DFT results

TiFeCo2 in P4/mmm by DFT (r2SCAN) -> total magnetic moment per formula unit 5.70 μB
YBC in Pnnm by DFT (r2SCAN) -> total magnetic moment per formula unit 0.00 μB
HoAg2In in Fm-3m by DFT (r2SCAN) (remark: 4f moments left out) -> total magnetic moment per formula unit 0.00 μB
Mg2Hf3 in P-3m1 by DFT (r2SCAN) -> total magnetic moment per formula unit 0.00 μB
Y2NH2 in P-3m1 by optB86b-vdW -> total magnetic moment per formula unit 0.00 μB
V2PtS2Se4 in P3m1 by DFT-LDA (remark: another spin order may be lower) -> total magnetic moment per formula unit 2.00 μB
RaTc2P2 in I4/mmm by DFT (r2SCAN) -> total magnetic moment per formula unit 0.66 μB
Mg3Ni2Ge in Fd-3m by DFT (r2SCAN) -> total magnetic moment per formula unit 0.00 μB
Ca2MgRhO6 in R-3 by DFT (r2SCAN) (remark: another spin order may be lower) -> total magnetic moment per formula unit 2.99 μB
ZnMnTe2 in R3m by DFT (PBE) (remark: not the ground state; doubtful: the smearing may have much effect on the result) -> total magnetic moment per formula unit 5.00 μB
Cs3Sn3SiCl13 in Pm by HSEsol -> total magnetic moment per formula unit 0.00 μB
LiNiAlGe in I4/mmm by DFT (r2SCAN) -> total magnetic moment per formula unit 0.00 μB